Simulation summary

Ag2CuAsSe4 (space group I-42m), (312) surface / r²SCAN+rVV10 / surface energy: 0.4 J/m²